1. Y3As2Se (P-3m1): r2SCAN meta-GGA distance between the nearest yttrium and arsenic atoms 2.83 angstrom, distance between the nearest yttrium and selenium atoms 2.97 angstrom
2. UPS (P4/nmm): r2SCAN meta-GGA P–P nearest-neighbor distance 2.69 angstrom, distance between the nearest uranium and sulfur atoms 2.81 angstrom
3. Ag7CrF12 (R-3): r²SCAN+U distance between the nearest chromium and fluorine atoms 1.91 angstrom, distance between the nearest silver and fluorine atoms 2.14 angstrom
4. TlCuHgCl5 (C2/c): r²SCAN+U+rVV10 distance between the nearest copper and chlorine atoms 2.24 angstrom, distance between the nearest mercury and chlorine atoms 2.51 angstrom, distance between the nearest thallium and chlorine atoms 3.15 angstrom
5. BaSrSeF2 (P4mm): r²SCAN+rVV10 distance between the nearest strontium and fluorine atoms 2.37 angstrom, distance between the nearest barium and fluorine atoms 2.84 angstrom, distance between the nearest strontium and selenium atoms 2.97 angstrom
6. Y2MgCrO6 (P-1): r²SCAN+U distance between the nearest chromium and oxygen atoms 1.88 angstrom, distance between the nearest magnesium and oxygen atoms 2.00 angstrom, distance between the nearest yttrium and oxygen atoms 2.23 angstrom
7. Ag5BrCl5 (C2/m): r2SCAN meta-GGA distance between the nearest silver and chlorine atoms 2.57 angstrom, distance between the nearest silver and bromine atoms 2.70 angstrom
8. Pd2SnS3 (P-3m1): r2SCAN meta-GGA distance between the nearest palladium and sulfur atoms 2.38 angstrom, distance between the nearest tin and sulfur atoms 2.69 angstrom
9. C10H20Cl3NbO2 (P-1): r²SCAN+rVV10 distance between the nearest hydrogen and carbon atoms 1.09 angstrom, C–C nearest-neighbor distance 1.31 angstrom, distance between the nearest carbon and oxygen atoms 1.44 angstrom, distance between the nearest niobium and carbon atoms 2.06 angstrom, distance between the nearest niobium and chlorine atoms 2.40 angstrom
10. HfTa2Se4S2 (Pm): r²SCAN+rVV10 distance between the nearest hafnium and sulfur atoms 2.54 angstrom, distance between the nearest tantalum and selenium atoms 2.60 angstrom
11. CuPdPt2O6 (Cmmm): r²SCAN+U distance between the nearest palladium and oxygen atoms 1.96 angstrom, distance between the nearest platinum and oxygen atoms 2.00 angstrom, distance between the nearest copper and oxygen atoms 2.13 angstrom
12. Tl2MgVCl6 (P21/c): r²SCAN+U distance between the nearest magnesium and chlorine atoms 2.50 angstrom, distance between the nearest vanadium and chlorine atoms 2.51 angstrom, distance between the nearest thallium and chlorine atoms 3.26 angstrom
13. C5H9ClI5N5O (P-1): r²SCAN+rVV10 distance between the nearest hydrogen and oxygen atoms 0.97 angstrom, distance between the nearest hydrogen and nitrogen atoms 1.02 angstrom, distance between the nearest carbon and hydrogen atoms 1.08 angstrom, distance between the nearest carbon and nitrogen atoms 1.31 angstrom, distance between the nearest hydrogen and chlorine atoms 1.98 angstrom, I–I nearest-neighbor distance 2.80 angstrom
14. HfZr2AgN (P4/mmm): r2SCAN meta-GGA distance between the nearest hafnium and nitrogen atoms 2.20 angstrom, distance between the nearest zirconium and nitrogen atoms 2.23 angstrom, distance between the nearest zirconium and silver atoms 3.14 angstrom
15. C16H13Cl3N2O3S (P-1): r²SCAN+rVV10 distance between the nearest carbon and sulfur atoms 1.72 angstrom
16. MnPd5 (P-62m): r2SCAN meta-GGA distance between the nearest manganese and palladium atoms 2.76 angstrom, Pd–Pd nearest-neighbor distance 2.76 angstrom
17. La2Ir4Sn3Ge (P-4m2): r2SCAN meta-GGA distance between the nearest iridium and germanium atoms 2.59 angstrom, distance between the nearest iridium and tin atoms 2.59 angstrom, distance between the nearest lanthanum and iridium atoms 3.40 angstrom
18. NbVRhPt (Pmmm): r2SCAN meta-GGA distance between the nearest niobium and rhodium atoms 2.75 angstrom, distance between the nearest vanadium and platinum atoms 2.75 angstrom
19. LaCoAs2 (P4/nmm): r2SCAN meta-GGA distance between the nearest cobalt and arsenic atoms 2.36 angstrom, As–As nearest-neighbor distance 2.81 angstrom, distance between the nearest lanthanum and arsenic atoms 3.15 angstrom
20. CeTcPO (P4/nmm): r2SCAN meta-GGA distance between the nearest cerium and oxygen atoms 2.34 angstrom, distance between the nearest technetium and phosphorus atoms 2.36 angstrom
21. Hf3Ni4Sb2As2 (I-42m): r2SCAN meta-GGA distance between the nearest hafnium and nickel atoms 2.49 angstrom, distance between the nearest nickel and antimony atoms 2.52 angstrom, distance between the nearest nickel and arsenic atoms 2.53 angstrom
22. YNiGe (Pnma): r2SCAN meta-GGA distance between the nearest nickel and germanium atoms 2.44 angstrom, distance between the nearest yttrium and nickel atoms 2.90 angstrom
23. Y(OH)2F (P21/m): r2SCAN meta-GGA distance between the nearest oxygen and hydrogen atoms 0.96 angstrom, distance between the nearest hydrogen and fluorine atoms 2.35 angstrom, distance between the nearest yttrium and oxygen atoms 2.36 angstrom
24. TaW3 (P4/mmm): r2SCAN meta-GGA distance between the nearest tantalum and tungsten atoms 2.77 angstrom, W–W nearest-neighbor distance 2.77 angstrom